Simulation summary

* In2Ti2O7 in #12: DFT-HSE06 conventional cell volume 300.5 Å³, number of formula units Z 2
* Cs2AuOBr in #20: r²SCAN+rVV10 conventional cell volume 625.6 Å³, number of atoms in the cell 20
* ZrPt3Se8 in #10: vdW-DF (remark: doubtful: it relaxed to a cell whose proportions differ from the given one's by over 8%) conventional cell volume 313.2 Å³, number of formula units Z 1, volume per atom 26.10 Å³
* LaPt2Zn in #59: DFT-r2SCAN conventional cell volume (Z = 2) 166.0 Å³, volume per atom 20.75 Å³
* TiV2Sb in #131: DFT-HSE06 conventional cell volume 123.6 Å³, number of atoms in the cell 8
* SnPb3S4 in #221: DFT-PBE conventional cell volume (8 atoms) 213.3 Å³
* Pt2NiCu3 in #164: MACE-MPA-0 (machine-learned potential) conventional cell volume 80.30 Å³, number of atoms in the cell 6
* LaPO4 in P21/c: DFT-HSE06 conventional cell volume 308.9 Å³, number of atoms in the cell 24
* SnS2 in #187: rev-vdW-DF2 conventional cell volume (9 atoms) 210.9 Å³
* Cs2PdSb2 in #63: PET-OMat-S (machine-learned potential) conventional cell volume (Z = 4) 824.9 Å³
* L12 Ti3Au: DFT-r2SCAN conventional cell volume (4 atoms) 66.77 Å³
* BaTe3 in P-421m: r²SCAN+rVV10 conventional cell volume 280.2 Å³, number of atoms in the cell 8
* Au2ZrCl6 in #164: DFT-PBEsol conventional cell volume (Z = 1) 324.2 Å³
* Dy3Ni6Ga2 in #229: r²SCAN+rVV10 conventional cell volume 675.4 Å³, number of atoms in the cell 44
* ZrFe2Zn20 in Fd-3m: DFT-r2SCAN conventional cell volume (184 atoms) 2620 Å³
* InGa3N4 in #6: DFT-PBE conventional cell volume 102.2 Å³, number of atoms in the cell 8, volume per atom 12.78 Å³
* TiMoC2 in P63/mmc: DFT-r2SCAN conventional cell volume (Z = 2) 84.00 Å³
* RbNaS in P4/nmm: DFT (LDA) conventional cell volume 155.1 Å³, number of formula units Z 2
* MnFeCo20Ni2 in #38: DFT-PBEsol (remark: doubtful) conventional cell volume (48 atoms) 498.1 Å³
* AgIn3As2Se2 in #115: PET-OMAD-S (machine-learned potential) conventional cell volume (Z = 1) 222.5 Å³
* HfZr2Pt3In3 in #38: DFT-r2SCAN conventional cell volume (Z = 2) 350.2 Å³, volume per atom 19.46 Å³
* CuNb2Te4 in C2/m: DFT-r2SCAN conventional cell volume 334.7 Å³, number of atoms in the cell 14
* La2Au3GaAl4 in P-4m2: DFT-r2SCAN conventional cell volume 206.5 Å³, number of formula units Z 1
* Pb2Mg3SnS6 in P3m1: DFT-PBEsol conventional cell volume 254.2 Å³, number of formula units Z 1, volume per atom 21.18 Å³